| formula | symmetry | system | theory | remark | result |
|---|---|---|---|---|---|
| WV₁₅ | Cmmm | - | HSE | - | D(E) averaged from about 0.4 eV below to about 0.4 eV above EF 1.208 states/eV per atom |
| KC₆O₃NH₂Cl₂ | P1̄ | - | r2SCAN+rVV10 | - | in-plane electron mass 11 m_e; me* (DOS) 6.9 m_e; NC (300 K) 4.6e+20 cm⁻³; gap to the next-higher conduction band 0.01 eV; hole effective mass 2.3 m_e; intralayer hole effective mass 1.5 m_e |
| RbCl (100) [Fm3̄m]/Rb₂ZnCl₄ (001) [Pnma] | - | - | r2SCAN+rVV10 with HSE06 band edges | - | valence-band edge of RbCl above that of Rb₂ZnCl₄ 0.188 eV; conduction-band edge of RbCl above that of Rb₂ZnCl₄ 0.517 eV |
| ordered TiSSe₀.₅Te₀.₅ | P3m1 | - | optB88-vdW | - | atomic volume 22.6 A^3/atom |
| AgFe2Mo3O12 | P-1 | - | r2SCAN+U | - | elastic stiffness C24 -2.4 GPa; elastic stiffness C25 -7.0 GPa; elastic stiffness C26 8.6 GPa; elastic stiffness C34 -0.7 GPa; elastic stiffness C35 -15.8 GPa; elastic stiffness C36 -3.4 GPa |
| Cu₆OF₁₁ | P1 | - | r²SCAN | - | oxygen site moment 0.39 Bohr magnetons |
| BiInSe | Pnma | neutral Se vacancy, Se-rich | r2SCAN+rVV10 | - | defect formation energy (no ionic relaxation) 3.13 eV; net magnetic moment change Δμ 0.0 Bohr magnetons |
| orthorhombic ditungsten carbide | - | isolated Si solute atom | r²SCAN | it replaces W | enthalpy of dissolution per solute atom at saturation 2.66 eV; solute misfit volume -2.5 Å³ per solute atom |